## InGeO3 in P-31m, Cl on O's site
HSE06 results
(0/+) charge transition level above the VBM: 2.69 eV
(0/+) charge transition level below the CBM: 0.05 eV

## chalcopyrite copper aluminum disulfide, interstitial Al (Al$_{i}$)
r2SCAN with HSE06 band edges results
(0/+) charge transition level above the VBM: 2.35 eV
(0/+) charge transition level below the CBM: 0.80 eV

## orthorhombic ZrSnS$_{3}$ in Pnma, Zr-site vacancy (V$_{Zr}$)
r2SCAN+rVV10 with HSE06 band edges results
remark: further charges may be stable
(0/2+) charge transition level above the VBM: 0.18 eV
(0/2+) charge transition level below the CBM: 1.35 eV
(2-/0) charge transition level above the VBM: 0.60 eV
(2-/0) charge transition level below the CBM: 0.93 eV
(4-/2-) charge transition level above the VBM: 0.90 eV
(4-/2-) charge transition level below the CBM: 0.62 eV

## orthorhombic Al$_{5}$As$_{3}$S$_{3}$ in Pmm2, interstitial S (S$_{i}$)
r2SCAN with HSE06 band edges results
remark: further charges may be stable
(2-/0) charge transition level above the VBM: 1.88 eV
(2-/0) charge transition level below the CBM: 0.42 eV

## monoclinic Y$_{4}$Ga$_{2}$O$_{9}$ in P2$_{1}$/c, interstitial O (O$_{i}$)
HSE06 results
(2-/0) charge transition level above the VBM: 2.57 eV
(2-/0) charge transition level below the CBM: 2.77 eV

## wurtzite CdTe in P63mc, interstitial Cd
DD-RSH-CAM results
remark: further charges may be stable
(+/2+) charge transition level above the VBM: 1.06 eV
(+/2+) charge transition level below the CBM: 0.97 eV
(0/+) charge transition level above the VBM: 1.50 eV
(0/+) charge transition level below the CBM: 0.52 eV

## rock-salt barium oxide, H interstitial (H$_{i}$)
HSE06 results
(-/+) charge transition level above the VBM: 2.84 eV
(-/+) charge transition level below the CBM: 0.49 eV

## rhombohedral CdAlSbS in R3m, antisite Sb on the S sublattice (Sb$_{S}$)
r2SCAN+rVV10 with HSE06 band edges results
remark: further charges may be stable
(-/0) charge transition level above the VBM: 0.19 eV
(-/0) charge transition level below the CBM: 0.86 eV

## orthorhombic BaAl$_{4}$O$_{7}$ in Pnma, N incorporated on the O sublattice (N$_{O}$), Wyckoff position 8d at (0.19, 0.53, 0.15)
r2SCAN with HSE06 band edges results
(2+/3+) charge transition level above the VBM: 0.67 eV
(2+/3+) charge transition level below the CBM: 5.37 eV
(-/0) charge transition level above the VBM: 2.45 eV
(-/0) charge transition level below the CBM: 3.58 eV

## Nb2Ir2GaSb in I-42d, Se on Sb's site
HSE06 results
remark: further charges may be stable
(0/+) charge transition level above the VBM: 0.97 eV
(0/+) charge transition level below the CBM: 0.00 eV

## CsAs2Se3 in Pnma, Br on Se's site, site 4c at 0.09 0.25 0.59
DD-RSH-CAM results
(0/+) charge transition level above the VBM: 1.47 eV
(0/+) charge transition level below the CBM: 0.88 eV
(-/0) charge transition level above the VBM: 1.54 eV
(-/0) charge transition level below the CBM: 0.81 eV

## rock-salt strontium selenide, O incorporated on the Se sublattice (O$_{Se}$)
HSE06 results
remark: further charges may be stable
(0/2+) charge transition level above the VBM: 0.06 eV
(0/2+) charge transition level below the CBM: 3.01 eV

## α-NaFeO2-type SrHfN2 in R-3m, Hf on Sr's site
r2SCAN with HSE06 band edges results
remark: further charges may be stable
(+/2+) charge transition level above the VBM: 1.19 eV
(+/2+) charge transition level below the CBM: 0.00 eV
(0/+) charge transition level above the VBM: 1.19 eV
(0/+) charge transition level below the CBM: 0.00 eV

## Ga2SbP in I-42d, O on Sb's site
r2SCAN with HSE06 band edges results
remark: further charges may be stable
(-/+) charge transition level above the VBM: 0.62 eV
(-/+) charge transition level below the CBM: 0.97 eV

## tetragonal Zn$_{3}$P$_{2}$S$_{8}$ in P$\bar{4}$n2, antisite S on the Zn sublattice (S$_{Zn}$), Wyck. 4h, x/a = 0, y/b = 0.5, z/c = 0.02
r2SCAN with HSE06 band edges results
remark: further charges may be stable
(-/0) charge transition level above the VBM: 1.52 eV
(-/0) charge transition level below the CBM: 1.94 eV
(2-/-) charge transition level above the VBM: 1.93 eV
(2-/-) charge transition level below the CBM: 1.52 eV

## Ac3Si2S8I in C2/c, F on S's site, site 8f at 0.07 0.15 0.54
HSE06 results
(-/+) charge transition level above the VBM: 2.82 eV
(-/+) charge transition level below the CBM: 1.18 eV